Simulation summary

compound & method & VBM of the first layer relative to the second layer [eV] & calculated band gap Eg of the first layer [eV] & calculated band gap Eg of the second layer [eV] \\
\hline
SrSnO3/LaScO3 heterojunction grown on SrSnO3(001) & a dielectric-dependent hybrid + spin-orbit coupling & -0.649 & 4.281 & 6.173 \\
Hg0.1875Zn0.8125S0.25Se0.75/Ge on Ge(110) & HSE06 + spin-orbit coupling & -1.307 & 1.835 & 0.716 \\